Computed values

MACE-MPA-0 (machine-learned potential) predicts that ordered CdSe0.5S0.5 (Cmmm) has an energy of mixing ΔE_mix (reference states: CdS and CdSe, both in space group P42/mnm) of 0.667 meV atom⁻¹.